Simulation summary

Formula & Space group & Case & Functional & Remark & E$_{form}$ (E$_{F}$ at midgap) [eV] \\
\hline
LuYO2(O2) & Cm & Cl on O's site, site 2a at 0.59 0 0.78, in equilibrium with the phases into which the crystal would decompose & r2SCAN with HSE06 band edges & - & 3.68 \\
Li$_{4}$Ca(BO$_{3}$)$_{2}$ & Pnnm, #58 & $\mathrm{F_{O}}$ center, site 4g at 0.25 0.86 0, in the growth that favours it most & r2SCAN with HSE06 band edges & further charges may be stable & 0.90 \\
Tl3Cu3Ta2S8 & C2 & Ta on Cu's site, site 4c at 0.13 0.25 0.68, in the growth that favours it most & r2SCAN+rVV10 with HSE06 band edges & - & 3.12 \\
AgCuCdGeSe$_{4}$ & I-4, #82 & $\mathrm{V_{Se}}$ center, in the growth that favours it most & r2SCAN+rVV10 with HSE06 band edges & further charges may be stable & 1.43 \\
AgAlTeSe & I2$_{1}$2$_{1}$2$_{1}$, #24 & $\mathrm{V_{Se}}$ center, in the growth that favours it most & r2SCAN+rVV10 with HSE06 band edges & - & 1.84 \\
BiB$_{2}$O$_{4}$F & P3$_{2}$, #145 & $\mathrm{O_{F}}$ center, in the growth that favours it most & r2SCAN with HSE06 band edges & - & 0.22 \\
CaFe2O4-type BaLa$_{2}$O$_{4}$ & - & $\mathrm{V_{O}}$ center, site 4c at 0.49 0.25 0.28, in the growth that favours it most & r2SCAN with HSE06 band edges & further charges may be stable & -1.60 \\
chalcopyrite AgInTe$_{2}$ & - & $\mathrm{Ag_{In}}$ center, in the growth that favours it most & r2SCAN+rVV10 with HSE06 band edges & - & 0.87 \\